DFT results

| Compound | Space group | Case | Method | Surface energy [J/m2] |
|---|---|---|---|---|
| Cr1 Si3 V12 | #47 | (101)-oriented surface | r²SCAN | 2.55 |
| SrMgSbI | P3m1 | (11-20) surface | r²SCAN | 0.48 |
| Hg3SSe2 | Cmc21 | (100) surface, 6.4 Å film | r²SCAN | 0.19 |
| Ga2 Se2 Te1 | #9 | (010)-oriented surface | r²SCAN | 0.33 |